Simulation summary

compound; space group; case; method; remark; result
BaAg2Al2; I4/mmm; (100) surface, 4.4 Å film; mBEEF; doubtful: it includes the strain energy of another functional's geometry; surface energy 0.75 J/m²
Y4N2Te2S; C2/m; electrons; HSE06 + SOC; -; "highest power factor over relaxation time (300 K) 11 ×10¹⁰ W/(m K² s); highest power factor over relaxation time (600 K) 21 ×10¹⁰ W/(m K² s); highest power factor over relaxation time (900 K) 28 ×10¹⁰ W/(m K² s)"
ZrIr3 (111)/tantalum diboride (0001); -; -; r2SCAN+rVV10; -; "work of separation 5.81 J/m²; shortest distance across 2.56 Å; contact potential -0.14 eV"
CsNbN2 (cesium niobium nitride); Fd-3m, no. 227; -; DFT (r2SCAN); -; "energy above hull 9 meV/atom; cohesive energy 5.18 eV/atom; density 4.79 g/cm³"
Hf3Nb2Sn3 intermetallic; P6_3/mcm, no. 193; -; DFT (r2SCAN); -; "interband ε2 (3 eV) 14; interband ε2 (5 eV) 11"
ScZr2P3 (scandium zirconium phosphide); Pnma, no. 62; -; DFT (r2SCAN); -; "mean Bader basin volume (Sc) 10.5 Å³; mean Bader basin volume (Zr) 13.5 Å³; mean Bader basin volume (P) 24.6 Å³"
RuAl2 intermetallic; Fddd, no. 70; -; r2SCAN with HSE06 band edges; -; "p type limit above valence band -1.25 eV; n type limit below conduction band -0.29 eV"
LaPd6P4; P-6m2; -; DFT (r2SCAN); -; states at the Fermi level 0.41 per eV per atom